| Crystal | Symmetry | Case | Theory | Remark | Result |
|---|---|---|---|---|---|
| Ba3Te2Se | P-3m1 | electrons | HSE06+SOC | - | Seebeck coefficient (1e+18 cm⁻³ doping, 600 K) -578 μV K⁻¹; Seebeck coefficient (1e+19 cm⁻³ doping, 600 K) -381 μV K⁻¹; Seebeck coefficient (1e+20 cm⁻³ doping, 600 K) -193 μV K⁻¹; Seebeck coefficient (1e+21 cm⁻³ doping, 600 K) -55 μV K⁻¹ |
| La2ZnO4 | Pnma | n-type carriers | HSE06+SOC | - | Seebeck coefficient (1e+18 cm⁻³ doping, 600 K) -514 μV K⁻¹; Seebeck coefficient (1e+19 cm⁻³ doping, 600 K) -318 μV K⁻¹; Seebeck coefficient (1e+20 cm⁻³ doping, 600 K) -141 μV K⁻¹ |
| Li5Pt2H9 | I4/mcm | holes | r2SCAN+SOC | The undoped crystal's own electrons and holes change the coefficient by 10 μV/K or more up to 10¹⁹ per cm³ at 300 K, up to 10²⁰ at 600 K and up to 10²⁰ at 900 K, and the second set's often at heavier doping and lower temperature too. Those values, of which some even have their sign reversed, hang on the gap, and on giving electrons and holes the same relaxation time. r2SCAN usually makes a gap too narrow. HSE06 gives these bands a gap of 0.78 eV | Seebeck coefficient (1e+18 cm⁻³ doping, 600 K) -108 μV K⁻¹; Seebeck coefficient (1e+19 cm⁻³ doping, 600 K) -16 μV K⁻¹; Seebeck coefficient (1e+20 cm⁻³ doping, 600 K) 218 μV K⁻¹; Seebeck coefficient (1e+21 cm⁻³ doping, 600 K) 72 μV K⁻¹ |
| CsNdS2 | R-3m | n-type carriers | r2SCAN+SOC | - | Seebeck coefficient (1e+18 cm⁻³ doping, 600 K) -612 μV K⁻¹; Seebeck coefficient (1e+19 cm⁻³ doping, 600 K) -414 μV K⁻¹; Seebeck coefficient (1e+20 cm⁻³ doping, 600 K) -223 μV K⁻¹; Seebeck coefficient (1e+21 cm⁻³ doping, 600 K) -75 μV K⁻¹ |
| CuAl3P2Se2 | P-4m2 | electrons | HSE06+SOC | - | Seebeck coefficient (1e+18 cm⁻³ doping, 600 K) -558 μV K⁻¹; Seebeck coefficient (1e+19 cm⁻³ doping, 600 K) -361 μV K⁻¹; Seebeck coefficient (1e+20 cm⁻³ doping, 600 K) -178 μV K⁻¹; Seebeck coefficient (1e+21 cm⁻³ doping, 600 K) -55 μV K⁻¹ |
| SbTe | P-3m1 | n-type carriers | HSE06+SOC | - | Seebeck coefficient (1e+18 cm⁻³ doping, 600 K) 59 μV K⁻¹; Seebeck coefficient (1e+19 cm⁻³ doping, 600 K) 45 μV K⁻¹; Seebeck coefficient (1e+21 cm⁻³ doping, 600 K) -67 μV K⁻¹ |
| Pb4Zr3TiO12 | Pm | holes | r2SCAN+SOC | - | Seebeck coefficient (1e+18 cm⁻³ doping, 600 K) 640 μV K⁻¹; Seebeck coefficient (1e+19 cm⁻³ doping, 600 K) 442 μV K⁻¹; Seebeck coefficient (1e+20 cm⁻³ doping, 600 K) 250 μV K⁻¹; Seebeck coefficient (1e+21 cm⁻³ doping, 600 K) 98 μV K⁻¹ |
| MgAl2O4 spinel | Fd-3m | electrons | r2SCAN+SOC | - | Seebeck coefficient (1e+18 cm⁻³ doping, 600 K) -464 μV K⁻¹; Seebeck coefficient (1e+19 cm⁻³ doping, 600 K) -269 μV K⁻¹; Seebeck coefficient (1e+20 cm⁻³ doping, 600 K) -104 μV K⁻¹ |
| ordered Mg0.8Cd0.2S | I-4m2 | n-type carriers | r2SCAN+SOC | - | Seebeck coefficient (1e+18 cm⁻³ doping, 600 K) -426 μV K⁻¹; Seebeck coefficient (1e+19 cm⁻³ doping, 600 K) -233 μV K⁻¹; Seebeck coefficient (1e+20 cm⁻³ doping, 600 K) -79 μV K⁻¹ |
| Mg2WO5 | Cmcm | n-type carriers | HSE06+SOC | - | Seebeck coefficient (1e+18 cm⁻³ doping, 600 K) -642 μV K⁻¹; Seebeck coefficient (1e+19 cm⁻³ doping, 600 K) -445 μV K⁻¹; Seebeck coefficient (1e+20 cm⁻³ doping, 600 K) -252 μV K⁻¹; Seebeck coefficient (1e+21 cm⁻³ doping, 600 K) -95 μV K⁻¹ |
| germanium difluoride | P2_12_12_1 | p-type conduction | r2SCAN+SOC | - | Seebeck coefficient (1e+18 cm⁻³ doping, 600 K) 707 μV K⁻¹; Seebeck coefficient (1e+19 cm⁻³ doping, 600 K) 509 μV K⁻¹; Seebeck coefficient (1e+20 cm⁻³ doping, 600 K) 313 μV K⁻¹; Seebeck coefficient (1e+21 cm⁻³ doping, 600 K) 139 μV K⁻¹ |
| ordered Mg0.5Cd0.5Te | P-4m2 | p-type conduction | r2SCAN+SOC | - | Seebeck coefficient (1e+18 cm⁻³ doping, 600 K) 609 μV K⁻¹; Seebeck coefficient (1e+19 cm⁻³ doping, 600 K) 412 μV K⁻¹; Seebeck coefficient (1e+20 cm⁻³ doping, 600 K) 222 μV K⁻¹; Seebeck coefficient (1e+21 cm⁻³ doping, 600 K) 83 μV K⁻¹ |
| chalcopyrite ZnGeSb2 | - | p-type conduction | HSE06+SOC | - | Seebeck coefficient (1e+18 cm⁻³ doping, 600 K) 420 μV K⁻¹; Seebeck coefficient (1e+19 cm⁻³ doping, 600 K) 281 μV K⁻¹; Seebeck coefficient (1e+20 cm⁻³ doping, 600 K) 121 μV K⁻¹ |
| YBiO3 | C2/m | p-type conduction | HSE06+SOC | - | Seebeck coefficient (1e+18 cm⁻³ doping, 600 K) 718 μV K⁻¹; Seebeck coefficient (1e+19 cm⁻³ doping, 600 K) 520 μV K⁻¹; Seebeck coefficient (1e+20 cm⁻³ doping, 600 K) 322 μV K⁻¹; Seebeck coefficient (1e+21 cm⁻³ doping, 600 K) 129 μV K⁻¹ |
| Cu2HgO4 | I4_1/a | p-type conduction | HSE06+SOC | - | Seebeck coefficient (1e+18 cm⁻³ doping, 600 K) 797 μV K⁻¹; Seebeck coefficient (1e+19 cm⁻³ doping, 600 K) 599 μV K⁻¹; Seebeck coefficient (1e+20 cm⁻³ doping, 600 K) 401 μV K⁻¹; Seebeck coefficient (1e+21 cm⁻³ doping, 600 K) 210 μV K⁻¹ |
| AgAsS | Pnma | p-type conduction | r2SCAN+SOC | The undoped crystal's own electrons and holes change the coefficient by 10 μV/K or more up to 10¹⁸ per cm³ at 300 K, up to 10¹⁹ at 600 K and up to 10²⁰ at 900 K, and the second set's often at heavier doping and lower temperature too. Those values, of which some even have their sign reversed, hang on the gap, and on giving electrons and holes the same relaxation time. r2SCAN usually makes a gap too narrow. HSE06 gives these bands a gap of 0.60 eV | Seebeck coefficient (1e+18 cm⁻³ doping, 600 K) -51 μV K⁻¹; Seebeck coefficient (1e+19 cm⁻³ doping, 600 K) 37 μV K⁻¹; Seebeck coefficient (1e+20 cm⁻³ doping, 600 K) 116 μV K⁻¹; Seebeck coefficient (1e+21 cm⁻³ doping, 600 K) 72 μV K⁻¹ |